Calculations on Zr2HfN4 [P63/mmc] with r2SCAN yield a cell volume (Z = 2) of 181.4 Å³. Calculations on Sb3S4Cl [C2/m] with r²SCAN+rVV10 yield a cell volume V (Z = 2) of 371.4 Å³ and a volume per atom of 23.21 Å³. Calculations on ordered GaSb0.25P0.75 [P-43m] with MACE-MPA-0 (machine-learned potential) yield a volume of the unit cell (8 atoms) of 183.0 Å³ and a volume per atom of 22.88 Å³. With r2SCAN, we obtain for TaZnN2 [R3m] a unit cell volume (hexagonal axes) of 134.4 Å³ and a number of formula units Z of 3. With SevenNet-0 (machine-learned potential), we obtain for Co4GeP [P-6m2] a unit cell volume of 66.41 Å³ and a number of atoms in the cell of 6. Calculations on In2MgF4 [I4/mmm] with r2SCAN yield a volume of the conventional unit cell (14 atoms) of 231.1 Å³. With r²SCAN+rVV10, we obtain for Na2(NO3)(OH) [P1] a unit-cell volume of 99.84 Å³ and a number of atoms in the cell of 8. Calculations on TiPdSi2 [Pmn21] with PET-OMat-S (machine-learned potential) yield a unit cell volume of 116.3 Å³ and a number of atoms in the cell of 8. With r2SCAN, we obtain for Cr2LiB6 [P6/mmm] a unit-cell volume of 74.16 Å³ and a number of atoms in the cell of 9. With SevenNet-l3i5 (machine-learned potential), we obtain for Fe2ZrSi2 [I4/mmm] a unit cell volume of 138.2 Å³, a number of atoms in the cell of 10 and a volume per atom of 13.82 Å³. Calculations on Zn2CdCa2S5 [I-4m2] with r2SCAN yield a cell volume V (Z = 2) of 496.4 Å³. With PBEsol, we obtain for V8ReGe [P2/m] a unit-cell volume (10 atoms) of 131.5 Å³. With PBE, we obtain for Mg4ZnS5 [C2/m] a unit-cell volume of 352.0 Å³ and a number of formula units Z of 2. With r2SCAN, we obtain for SnCd15Te16 [I-43m] a unit cell volume (64 atoms) of 2298 Å³ and a volume per atom of 35.90 Å³. With HSE06, we obtain for GaAuLaMg [F-43m] a volume of the unit cell of 365.8 Å³ and a number of atoms in the cell of 16. Calculations on CdSrCrSnO6 [F-43m] with GAM yield a volume of the unit cell (Z = 4) of 505.4 Å³. With PBE+D3(BJ), we obtain for InTe [P-6m2] a conventional cell volume of 281.5 Å³ and a number of formula units Z of 4. Calculations on Ru16AlCa7O48 [Cm] with r2SCAN yield a volume of the unit cell of 1768 Å³ and a number of atoms in the cell of 144. With PET-OMAD-S (machine-learned potential), we obtain for Ti3ZrC4 [Pm-3m] a volume of the conventional unit cell of 85.82 Å³ and a number of formula units Z of 1. With r2SCAN, we obtain for CdIrF6 [R-3] a unit-cell volume (hexagonal axes) of 335.0 Å³, a number of atoms in the cell of 24 and a volume per atom of 13.96 Å³. Calculations on Ga2InS2Se [Cm] with rVV10 yield a volume of the unit cell of 612.1 Å³, a number of atoms in the cell of 24 and a volume per atom of 25.50 Å³. With SevenNet-l3i5+D3(BJ) (machine-learned potential), we obtain for Cu2N2C2SO [Pm] (remark: doubtful: it relaxed to a cell whose proportions differ from the given one's by over 8%) a unit-cell volume (8 atoms) of 116.8 Å³. Calculations on KCs3Sb2O5 [Cm] with r²SCAN+rVV10 yield a conventional cell volume of 541.4 Å³, a number of atoms in the cell of 22 and a volume per atom of 24.61 Å³. With PBE, we obtain for Hf4AuCu [C2/m] a cell volume of 236.9 Å³ and a number of formula units Z of 2.